First-principles data

At the Boltzmann equation in PET-OMat, on a structure that the potential relaxed and DFT didn't level, Na₃Mg₅V₂O₇F₃ in P4/mmm (temperature: 300) shows a mean lattice thermal conductivity κL at room temperature (BTE, machine learning potential) of 7.42 W m⁻¹ K⁻¹, a lattice contribution to the thermal conductivity at room temperature, maximum over all directions (Boltzmann transport, machine-learnt potential) of 9.49 W m⁻¹ K⁻¹, a min. principal κL (300 K, BTE, MLIP) of 3.29 W m⁻¹ K⁻¹, a max/min LTC anisotropy at room temperature (MLIP-BTE) of 2.88, an isotopically pure mean κL at room temperature (MLIP, BTE) of 7.51 W m⁻¹ K⁻¹ and an average phonon linewidth as a percentage of frequency at room temperature from a BTE calculation with a machine learning potential (MLP) of 3.67 %. According to Boltzmann equation in PET-MAD, on a structure that the potential relaxed and DFT didn't, MgGeB₂O₆ in R3̄ (temperature: 300) has a mean lattice thermal conductivity κL at room temperature (BTE, machine learning potential) of 16.73 W m⁻¹ K⁻¹, a lattice contribution to the thermal conductivity at room temperature, maximum over all directions (Boltzmann transport, machine-learnt potential) of 19.23 W m⁻¹ K⁻¹, a min. principal κL (300 K, BTE, MLIP) of 11.72 W m⁻¹ K⁻¹, a max/min LTC anisotropy at room temperature (MLIP-BTE) of 1.64, an isotopically pure mean κL at room temperature (MLIP, BTE) of 17.55 W m⁻¹ K⁻¹ and an average phonon linewidth as a percentage of frequency at room temperature from a BTE calculation with a machine learning potential (MLP) of 0.81 %.